Computed values

Electrons in the conduction band of 2H-CuYO₂ was studied in r2SCAN + SOC, where its Seebeck coefficient at 300 K and a carrier concentration of 1e+18 cm⁻³ equals -571 μV/K, its Seebeck coefficient at 300 K and a carrier concentration of 1e+19 cm⁻³ equals -374 μV/K, its Seebeck coefficient at 300 K and a carrier concentration of 1e+20 cm⁻³ equals -189 μV/K and its Seebeck coefficient at 300 K and a carrier concentration of 1e+21 cm⁻³ equals -66 μV/K. Positive charge carriers (holes) in Al₂ZnSe₂S₂ (space group C2) was studied in r2SCAN + SOC, where its Seebeck coefficient at 300 K and a carrier concentration of 1e+18 cm⁻³ equals 632 μV/K, its Seebeck coefficient at 300 K and a carrier concentration of 1e+19 cm⁻³ equals 435 μV/K, its Seebeck coefficient at 300 K and a carrier concentration of 1e+20 cm⁻³ equals 248 μV/K and its Seebeck coefficient at 300 K and a carrier concentration of 1e+21 cm⁻³ equals 87 μV/K.